Simulation summary

[r²SCAN] PtRh₂Te₂ [Ibam]: interband imaginary permittivity ε″ at 3 eV = 13, interband imaginary permittivity ε″ at 5 eV = 7.5
[r²SCAN+rVV10] Na(100) grown on KSnAs(10-10): shortest interatomic distance across the interface = 2.91 Å, interfacial dipole shift = -0.282 eV
[r²SCAN with spin–orbit coupling] uklonskovite (NaMg(SO₄)F·2H₂O), holes (remark: The holes are so heavy that they may hop rather than move in bands, which the calculation assumes): S at carrier concentration 1e+18 cm⁻³ and T = 300 K = 748 uV/K, S at carrier concentration 1e+19 cm⁻³ and T = 300 K = 550 uV/K, S at carrier concentration 1e+20 cm⁻³ and T = 300 K = 352 uV/K, S at carrier concentration 1e+21 cm⁻³ and T = 300 K = 160 uV/K
[r²SCAN] Sc2Zr3N4 [P-3m1]: nearest-neighbour bond length d(Sc–N) = 2.24 Å, nearest-neighbour bond length d(Zr–N) = 2.26 Å
[r²SCAN+rVV10] La3PTe2 [C2/m]: calculated energy gap including spin-orbit interaction = 0.00 eV
[r²SCAN] La₂Rh₃AgSb₄ [P-4m2]: calculated E_gap = 0.0 eV
[r²SCAN] CsRb₄F₅ [C2/m]: ⟨V_Bader⟩(Cs) = 34.8 Å3, ⟨V_Bader⟩(Rb) = 26.6 Å3, ⟨V_Bader⟩(F) = 18.3 Å3
[r²SCAN+rVV10 shifted to the HSE06 gap] C₄H₁₀ClNO [P-1]: direct absorption onset at α = 1 μm⁻¹ = 7.12 eV, calculated excess of the optical onset over the energy gap = 0.21 eV, direct absorption onset at α = 10 μm⁻¹ = 7.30 eV, α_dir(589 nm) = 0.00 per μm, ideal PCE at 0.5 μm absorber thickness (direct transitions only) = 0.0 %
[PBE0] β-gallium oxide, Be substitutional on Ga adjacent to a N substitutional on O (remark: Be_Ga–N_O(+4) has rearranged away from the named sites; Be_Ga–N_O(+4) may not be converged; the host may rearrange around Be_Ga–N_O(+3); the host may rearrange around Be_Ga–N_O(+4)): trap level Et − Ev (+3/+4) = 1.65 eV
[r²SCAN] In₇Sn₄Bi [C2/m]: interband imaginary permittivity ε″ at 3 eV = 6.7, interband imaginary permittivity ε″ at 5 eV = 2.4
[r²SCAN] K₂Zr(BO₃)₂ [R-3m], at T = 300 K: median velocity of phonons carrying heat along the worst-conducting direction = 2.2 km s⁻¹, median relaxation time of heat-carrying phonons along the lowest-κ direction = 5.4 ps
[MACE-MPA-0+D3(BJ) (machine-learned potential)] Ba₂CN₂BrI [Cm]: formation energy per atom = -1.6 eV per atom
[r²SCAN] LaPdAl₂ [Cmcm]: formation energy per atom = -0.8 eV per atom
[HSE06] Ca₂PtO₄ [Cmmm], P = 12 GPa: electron effective mass = 0.96 mₑ
[r²SCAN] SrSn [Pnma]: abs. cross section per particle volume (small sphere in water, 400–700 nm) = 12 μm²/μm³, abs. cross section per particle volume (small sphere in water, 700–1350 nm) = 3.7 μm²/μm³
[HSE06] AuPt [P-6m2]: lowest zone-center optical phonon frequency (negative if imaginary) = 101.0 cm^-1